Simulation summary

HSE06 hybrid DFT gives interstitial H in AgIn3P2Te2 (P-4m2) a (+/0) defect level above the top of the valence band of 0.72 eV and a (+/0) defect level below the bottom of the conduction band of 0.00 eV. DFT-LDA gives NbHfPb₂O₆ (R3m) a theoretical bandgap of 0.00 eV.